First-principles data

According to r2SCAN with HSE06 band edges, a Ba vacancy (V_Ba) in orthorhombic BaSi2O2N2 (Pbcn) (remark: further charges may be stable) has a charge-state transition level (2-/-) referenced to the VBM of 0.95 eV and a charge-state transition level (2-/-) under the CBM of 3.48 eV.

At the r2SCAN+rVV10 level, orthorhombic SnSe2 (Fdd2) shows a bulk elastic modulus of 16 GPa.

At the DFT-r2SCAN level, monoclinic La2Ag2Ga (C2/m) shows a plasma energy of 2.39 eV, a Fermi velocity vF (rms) of 2.53 ×10⁵ m/s, a ρ0 × λ of 23.5 ×10⁻¹⁶ Ω m², a minimum plasma frequency of 1.99 eV, a ħω_p (max) of 2.60 eV and a ρλ product along the best axis of 20.5 ×10⁻¹⁶ Ω m².

At the r2SCAN+rVV10 level, AgAlSe2 (P42/m) shows an electron DOS mass mde of 0.70 m_e, a Nc at 300 K of 1.5e+19 per cm³, an energy difference between the first and second conduction bands of 0.35 eV, an effective mass of holes of 0.71 m_e, a valence band DOS mass of 1.2 m_e and a Nv at 300 K of 3.5e+19 per cm³.

According to r2SCAN+rVV10, orthorhombic Ba3ScBi3 (Cmce) has a hull distance of 8 meV per atom, an atomisation energy per atom of 3.75 eV atom⁻¹, a mass density of 6.10 g/cm3 and a ΔHf (incl. SOC) of -1.087 eV atom⁻¹.

At the r2SCAN+rVV10 shifted to the HSE06 gap level, Cs2NpBr8 (C2/m) shows a refractive index n along [010] at λ = 589 nm of 1.71, an index of refraction at 589 nm for light polarized 54° from the c-axis of 1.74 and a n (λ = 589 nm, E at 24° to a) of 2.23.

According to DFT-PBEsol, rhombohedral YAsO3 (R3m) has a bulk elastic modulus of 73 GPa.

According to DFT-r2SCAN, orthorhombic Ca2BN2Cl (Pnma) (temperature: 300 K) has a lattice contribution to the thermal conductivity of 3.9 W/m-K, a κ_lat without phonon-isotope scattering of 4.0 W/m-K, a lattice contribution to the thermal conductivity with 100 nm grains of 3.1 W/m-K, a lattice component of thermal diffusivity of 2.1 mm²/s, a ρc_v of 1.87 MJ/(m³ K) and an anharmonic phonon linewidth as a percentage of phonon frequency (weighted by heat capacity) of 1.5.

According to DFT-r2SCAN, orthorhombic Ca3ZnIn2 (Cmmm) has an average Bader charge of Ca of 1.30 e, an average Bader charge of Zn of -1.26 e and an average Bader charge of In of -1.33 e.

At the DFT-r2SCAN level, trigonal Pt5Al2O4 (P-3m1) shows a net spin moment of 0.0 μ_B/atom.

At the r2SCAN+rVV10 level, the Au(111) (Fm-3m)/Cu3TaS4(110) (P-43m) interface (remark: this method failed a lab check: work of separation) shows a work of separation per unit area of 0.923 J m⁻².

At the DFT-r2SCAN level, Y8RhAu2 (C2/m) shows a net spin moment of 0.1 μ_B/atom.

According to DFT-r2SCAN, triclinic Pd2Pt2Cu5 (P-1) has a bulk elastic modulus of 189 GPa.

According to DFT-HSE06, rhombohedral Ta4Mo (R-3m) (uniaxial strain ∥ [11-20]: +2.25%) has an average volume per atom of 18 Å^3/atom.

At the DFT-r2SCAN level, Sc2ZrFe (Cmcm) shows a bulk elastic modulus of 75 GPa.

At the G0W0 with the Bethe-Salpeter equation (from r2SCAN) level, monoclinic TiV2MoO10 (P2_1) (remark: estimated for the indirect exciton, with the direct one at 3.08 eV) shows a theoretical Eg^opt (G0W0+BSE) of 2.90 eV.